* Mg1 Na2 Sn1 (Cmcm, #63): DFT-PBE net magnetization 0.00 Bohr magnetons per atom
* F6 Mn1 Ru1 (R-3, #148): DFT-r2SCAN net magnetization 0.00 Bohr magnetons per atom
* Cs1 N1 Sn1 (F-43m, #216): vdW-DF3-opt2 net magnetization 0.00 Bohr magnetons per atom
* B6 Ni20 Si3 (Fm-3m, #225): DFT-r2SCAN net magnetization 0.00 Bohr magnetons per atom
* Li10Zn7Pb3 (C2): DFT-r2SCAN net magnetization 0.00 Bohr magnetons per atom
* Fr2TiF6 (Fm-3m): DFT-HSE06 net magnetization 0.00 Bohr magnetons per atom
* half-Heusler MgCuBi (F-43m): DFT-r2SCAN net magnetization 0.00 Bohr magnetons per atom
* B2 Eu1 F6 O1 (P-1, #2): r2SCAN+rVV10 (remark: the magnetic order is undecided) net magnetization 0.70 Bohr magnetons per atom
* Sc4Sb2O (I4/mmm): DFT-r2SCAN net magnetization 0.00 Bohr magnetons per atom
* Be4 Ir3 La1 Ni1 (P4/mmm, #123): DFT-r2SCAN net magnetization 0.00 Bohr magnetons per atom
* B20 ReSi: DFT-r2SCAN net magnetization 0.00 Bohr magnetons per atom
* Ba1 Se2 Tl2 (P-3m1, #164): DFT-r2SCAN net magnetization 0.00 Bohr magnetons per atom
* Ba2ZrTe2S2 (I4/mmm): r2SCAN+rVV10 net magnetization 0.00 Bohr magnetons per atom
* Ca1 Zn12 (I4/mmm, #139): DFT-r2SCAN net magnetization 0.00 Bohr magnetons per atom
* FeCl3 (Cm): r2SCAN+rVV10 net magnetization 0.00 Bohr magnetons per atom
* Be3 Ge2 Sc3 Si1 (P-6m2, #187): DFT-r2SCAN net magnetization 0.00 Bohr magnetons per atom
* Sb1 Te2 Tl1 (P-1, #2): r2SCAN+rVV10 net magnetization 0.00 Bohr magnetons per atom
* Ag2 Cd1 Pd5 Sn2 (R-3m, #166): DFT-r2SCAN net magnetization 0.00 Bohr magnetons per atom
* Y2CuFeO6 (P21/c): r2SCAN+U net magnetization 0.30 Bohr magnetons per atom
* Ir1 Si1 Zr1 (Pnma, #62): DFT-r2SCAN net magnetization 0.00 Bohr magnetons per atom
* Ag1 Al1 F6 Mg1 (Imma, #74): DFT-r2SCAN net magnetization 0.00 Bohr magnetons per atom
* Ca1 F11 K1 Zr2 (P-1, #2): DFT-r2SCAN net magnetization 0.00 Bohr magnetons per atom
* Ga1 Ni3 Sn1 Zn1 (P-6m2, #187): DFT-r2SCAN net magnetization 0.00 Bohr magnetons per atom
* B1 H6 In1 K2 (P21/c, #14): DFT-r2SCAN net magnetization 0.00 Bohr magnetons per atom
* CsNa2Au3P2 (R-3m): optB86b-vdW net magnetization 0.00 Bohr magnetons per atom
* NaFeO3 (R-3): DFT-PBEsol net magnetization 0.00 Bohr magnetons per atom
* Tl3AsS3 (R3c): r2SCAN+rVV10 net magnetization 0.00 Bohr magnetons per atom
* half-Heusler TiPtGe (F-43m): PBE0 net magnetization 0.00 Bohr magnetons per atom
* Au1 In1 Se2 (I-42d, #122): DFT-r2SCAN net magnetization 0.00 Bohr magnetons per atom
* V3MoSiB4 (Pmmn): DFT-PBE net magnetization 0.00 Bohr magnetons per atom
* Co1 Fe3 Li3 O8 (P1, #1): r2SCAN+U net magnetization 0.00 Bohr magnetons per atom
* Br2 Cs1 I1 Sn1 (Pmc21, #26): r2SCAN+rVV10 net magnetization 0.00 Bohr magnetons per atom